Calculated properties

non-crystalline Se-Ge-Si (21 at.% Ge and 15 at.% Si, balance Se) / r²SCAN+D3 (remark: a learned potential made the glass) / formation energy -0.283 eV per atom
non-crystalline aluminum tantalum silicon oxide (Ta/(Al+Ta+Si) = 0.3, Si/(Al+Ta+Si) = 0.1) / r²SCAN (remark: a learned potential made the glass) / formation energy -3.044 eV per atom
amorphous Al45Si31Sc16La8 oxide / r²SCAN (remark: a learned potential made the glass) / formation energy -3.188 eV per atom
non-crystalline Se-Sb-S-Si-Ge (22 at.% Sb, 20.1 at.% S, 13 at.% Si and 12 at.% Ge, balance Se) / r²SCAN+D3 (remark: a learned potential made the glass) / formation energy -0.266 eV per atom
non-crystalline SiAlON (27.4 at.% Si, 8.2 at.% Al, 59.3 at.% O and 5.2 at.% N) / r²SCAN (remark: a learned potential made the glass) / formation energy -2.743 eV per atom
non-crystalline S-Sb-Se-Ge (22 at.% Sb, 21.8 at.% Se and 12 at.% Ge, balance S) / r²SCAN+D3 (remark: a learned potential made the glass) / formation energy -0.196 eV per atom
non-crystalline AsSe (atomic ratio As:Se = 25:75) / r²SCAN+D3 (remark: a learned potential made the glass) / formation energy 0.020 eV per atom